A neutral Se vacancy in CuGa2O(SeO3)3 (space group Pmna) (site 4h at 0 0.05 0.62, Se-rich) was studied in r²SCAN, where its formation energy before relaxation equals 7.76 eV and its net moment change equals 2 Bohr magnetons.

Within r²SCAN, filled skutterudite YbFe$_{4}$P$_{12}$ is found to have an interband ε$_{2}$ at 3 eV of 16 and an interband ε$_{2}$ at 5 eV of 20.

KNa$_{3}$Al$_{4}$Se$_{6}$ (space group C2/m) was studied in r²SCAN+rVV10, where its energy separation between the two highest valence bands equals 0.97 eV.

Within r²SCAN+rVV10, Sb$_{4}$SiTe$_{7}$ (space group P-3m1) (remark: has imaginary modes; without LO-TO splitting) is found to have a top zone-centre optical mode of 232 cm^-1.

Within r²SCAN+U+rVV10, FeHfCl6 (space group C2/c) is found to have a conduction-band mass along the layers of 5.1 m_0, a DOS effective mass m$_{d}$* of the conduction band of 9.7 m_0, an effective DOS N$_{c}$ (T = 300 K) of 7.6e+20 per cm³, an energy of the next same-spin conduction band above the lowest conduction band of 0.05 eV, an effective mass of a hole (m*$_{h}$) of 19 m_0 and an in-plane hole mass of 13 m_0.

Within r²SCAN, Ti$_{2}$Ru$_{5}$SiB$_{2}$ (space group P4/mbm) is found to have a B 2p orbital occupancy per atom of 2.4 and an occupied B 2p band centre relative to E$_{F}$ of -4.32 eV.

$\mathrm{H_{i}}$ in Ba$_{2}$SrTeO$_{6}$ (space group R-3) was studied in r²SCAN with HSE06 band edges, where its ZPL for capture of a valence-band hole (initial charge state -1) equals 3.64 eV, its Franck–Condon shift for hole capture at charge -1 equals 1.23 eV, its average phonon energy for hole capture in charge state -1 equals 65 meV, its lower limit of the Huang-Rhys parameter for hole capture at q = -1 equals 19.0 and its PL band maximum ħω_max for radiative capture of a VBM hole in charge state -1 equals 2.41 eV.

Zr$_{2}$MnAg (space group P4/mmm) was studied in r²SCAN, where its elastic shear modulus equals 42.1 GPa, its modulus of elasticity equals 110 GPa, its Poisson ratio equals 0.31, its volumetric mass density equals 7.40 g/cm3, its bulk modulus under hydrostatic loading equals 94.3 GPa and its A^U equals 1.2.